NiPdGeSi (space group Pm); DFT (LDA); volume of the conventional unit cell (8 atoms) 108.3 Å³
zirconium lead silicide Zr₂PbSi₃ (space group C2/m); PET-OMat-S (machine-learned potential); unit cell volume (Z = 4) 455.6 Å³
NaLi2Ni2N2 (space group Cmmm); r2SCAN+rVV10; conventional cell volume 175.0 Å³; number of formula units Z 2
CoNiGe2 (space group Pmc21); DFT-r2SCAN; conventional cell volume 104.6 Å³; number of formula units Z 2; volume per atom 13.08 Å³
nickel gallium silicide Ni₂GaSi (space group P6̄m2); DFT-r2SCAN; cell volume V 157.9 Å³; number of atoms in the cell 12; volume per atom 13.16 Å³
Ga₃PAsSb (space group P3m1); LAK; unit cell volume 150.8 Å³; number of atoms in the cell 6
Ta-Mo-Ir-Co compound TaMoIr₂Co₄ (space group Cmmm); PET-OMat-S (machine-learned potential); unit cell volume (16 atoms) 206.6 Å³
cesium vanadium oxide CsVO₃ (space group Pbcm); BLYP (remark: it relaxed far from the starting structure); volume of the unit cell (20 atoms) 500.2 Å³
Cu₂GeTeS₂ (space group Imm2); r2SCAN+rVV10; unit cell volume (12 atoms) 247.0 Å³; volume per atom 20.58 Å³
tungsten molybdenum telluride WMoTe₄ (space group P6̄m2); DFT (LDA); conventional cell volume 142.7 Å³; number of formula units Z 1
Y-Mg-Pd compound YMg₄Pd (space group Pmma); r2SCAN+rVV10; cell volume V (12 atoms) 266.6 Å³
ruthenium nickel germanide RuNiGe₂ (space group P4/mmm); DFT-PBEsol; cell volume 52.06 Å³; number of atoms in the cell 4; volume per atom 13.01 Å³
zinc scandium indium telluride ZnScInTe₃ (space group Pnma); r2SCAN+rVV10; unit cell volume 709.7 Å³; number of formula units Z 4
Ti₆SiC₄ (space group Cmcm); DFT-r2SCAN; unit cell volume 518.3 Å³; number of atoms in the cell 44
barium lanthanum manganese hydride BaLaMnH₆ (space group P4/nmm); DFT-PBE; unit-cell volume (Z = 2) 220.9 Å³; volume per atom 12.27 Å³
ZrRuSi (space group Pnma); MACE-MPA-0 (machine-learned potential); unit cell volume (12 atoms) 197.5 Å³
Cu2AlGaS4 (space group I-4); DFT-PBEsol; cell volume V 294.2 Å³; number of formula units Z 2
thorium lead sulfide ThPbS₃ (space group P2₁/m); DFT-HSE06; cell volume V 255.9 Å³; number of formula units Z 2; volume per atom 25.59 Å³
InSb-I; PET-OMat-S (machine-learned potential); conventional cell volume 291.8 Å³; number of atoms in the cell 8
B2 AlFe; DFT-PBE; cell volume V 23.96 Å³; number of formula units Z 1; volume per atom 11.98 Å³
ruthenium aluminum boride Ru₃Al₂B₂ (space group Cmmm); optB88-vdW; volume of the unit cell 160.1 Å³; number of formula units Z 2
Rb₂TeCl₂Br₄ (space group I4/m); revPBE0; unit-cell volume (18 atoms) 691.4 Å³; volume per atom 38.41 Å³
GaInSc₂SiO₈ (space group Cm); DFT-PBEsol; cell volume 294.8 Å³; number of atoms in the cell 26
spinel Cr₂NiO₄ (space group Fd3̄m); DFT-PBEsol; cell volume V 554.8 Å³; number of formula units Z 8; volume per atom 9.906 Å³
zinc beryllium nitride ZnBe₂N₂ (space group R3̄m); DFT-HSE06; cell volume V (hexagonal axes) 133.0 Å³; number of atoms in the cell 15; volume per atom 8.870 Å³
rubidium copper titanium sulfide Rb₂Cu₂TiS₄ (space group P4₂/mcm); rev-vdW-DF2; cell volume 408.8 Å³; number of formula units Z 2
calcium zinc selenide CaZn₃Se₄ (space group Amm2); MACE-MPA-0 (machine-learned potential); unit cell volume (16 atoms) 446.4 Å³
zirconium zinc gallium germanide Zr₂Zn₂GaGe (space group P6̄m2); optPBE-vdW; unit cell volume (6 atoms) 105.2 Å³
Ba-Tm compound BaTm₆₃ (space group Fm3̄m); DFT-PBEsol; conventional cell volume 7304 Å³; number of formula units Z 4
diamond cubic Si (space group Fd-3m); Tersoff (force field); conventional cell volume 160.3 Å³; number of atoms in the cell 8; volume per atom 20.04 Å³
silver copper oxide Ag₂CuO₂ (space group Immm); DFT-r2SCAN; unit cell volume (10 atoms) 128.8 Å³
Ti3ZrO8 (space group Amm2); DFT-PBE; cell volume V 303.6 Å³; number of atoms in the cell 24